Computed values

## Al2GaN4Y (Pm)
MACE-MPA-0 (machine-learned potential) results
unit cell volume: 101.5 Å³
number of formula units Z: 1

## RuCu3 (Pm-3m)
DFT-PBEsol results
unit cell volume (Z = 1): 47.96 Å³

## O8SiSn2Ti (I-4m2)
PBE+U results
unit cell volume (Z = 2): 283.6 Å³
volume per atom: 11.82 Å³

## Ni4B3 (Pnma)
vdW-DF2 results
unit cell volume (28 atoms): 251.7 Å³

## In5AlN6 (Cm)
BLYP results
unit cell volume (24 atoms): 382.8 Å³

## BaHgKSb (F-43m)
DFT-HSE06 results
unit cell volume (16 atoms): 581.9 Å³

## Ag2In2Sb (P-3m1)
BEEF-vdW results
remark: doubtful: it relaxed to a cell whose proportions differ from the given one's by over 8%
unit cell volume (5 atoms): 132.1 Å³

## B2 cesium iodide
DFT-r2SCAN results
unit cell volume (2 atoms): 98.04 Å³

## BeNd2O6Ti (C2/m)
DFT-r2SCAN results
unit cell volume: 214.6 Å³
number of atoms in the cell: 20

## Ag2La5Pt (Pbam)
DFT-r2SCAN results
unit cell volume: 480.3 Å³
number of formula units Z: 2
volume per atom: 30.02 Å³

## LuAl7C32N16H32Br24 (C2)
r2SCAN+D4 results
unit cell volume: 3510 Å³
number of formula units Z: 2

## AuBaO2 (C2/m)
DFT-HSE06 results
unit cell volume (16 atoms): 288.2 Å³

## Hf3Sc6Zr (P21/m)
DFT-r2SCAN results
unit cell volume: 472.0 Å³
number of atoms in the cell: 20

## Sr2HgO3 (I4/mmm)
DFT-r2SCAN results
unit cell volume: 196.1 Å³
number of formula units Z: 2

## Al3As2BSb2 (Amm2)
DFT (LDA) results
unit cell volume: 363.5 Å³
number of formula units Z: 2

## NbRu3Si3Zr2 (Amm2)
DFT-PBEsol results
unit cell volume: 273.8 Å³
number of formula units Z: 2

## Sb4SeS (P-3m1)
rev-vdW-DF2 results
unit cell volume: 330.9 Å³
number of formula units Z: 2

## PtS2Se2Sn (Pm)
PBE+D3(BJ) results
unit cell volume (6 atoms): 127.6 Å³
volume per atom: 21.27 Å³

## GaN6Sc4Y (P3m1)
DFT-r2SCAN results
unit cell volume (Z = 1): 138.8 Å³

## Al6CaCu2Sr (Amm2)
PET-OMat-S (machine-learned potential) results
unit cell volume (20 atoms): 396.9 Å³
volume per atom: 19.85 Å³

## Ba3WO6 (Fm-3m)
MACE-MPA-0 (machine-learned potential) results
unit cell volume: 722.3 Å³
number of formula units Z: 4

## Au4PtU (F-43m)
SevenNet-0 (machine-learned potential) results
unit cell volume (24 atoms): 475.6 Å³
volume per atom: 19.82 Å³

## BaCdCl2F2 (R-3m)
PBE+D3(BJ) results
unit cell volume (hexagonal axes): 440.7 Å³
number of formula units Z: 3

## GeO4Ti (P-4m2)
DFT-PBE results
unit cell volume: 61.61 Å³
number of atoms in the cell: 6

## BN5Sc4 (Pca21)
DFT-r2SCAN results
unit cell volume: 827.2 Å³
number of formula units Z: 8

## CuNb2Zn3 (P63/mmc)
DFT-r2SCAN results
unit cell volume: 173.3 Å³
number of atoms in the cell: 12

## Na2NiO6 (R-3)
PET-OMat-S (machine-learned potential) results
remark: doubtful: it relaxed to a cell whose proportions differ from the given one's by over 8%
unit cell volume (hexagonal axes, Z = 3): 319.4 Å³

## KLiPSbZn (P4/nmm)
rev-vdW-DF2 results
unit cell volume: 217.9 Å³
number of atoms in the cell: 10

## PtSbSr (P-6m2)
PET-MAD-S 1.6 (machine-learned potential) results
unit cell volume: 80.78 Å³
number of atoms in the cell: 3

## B2 PtSc (Pm-3m)
r2SCAN0 results
unit cell volume (2 atoms): 35.18 Å³

## Cs3SbS3 (R3m)
DFT-r2SCAN results
unit cell volume (hexagonal axes, Z = 3): 801.1 Å³

## Hg3Se2Te (P3m1)
Stillinger-Weber (force field) results
unit cell volume: 359.0 Å³
number of atoms in the cell: 12
volume per atom: 29.92 Å³